formula  symmetry  system  method  result
SiSeS  C2/m  P on Si's site  r2SCAN+rVV10 with HSE06 band edges  number of unpaired electrons in the +1 charge state 0.00; number of unpaired electrons in the 0 charge state 1; number of unpaired electrons in the -1 charge state 0.00
NpCl4  C2/m  -  DFT-HSE06  calculated band gap Eg 2.8 eV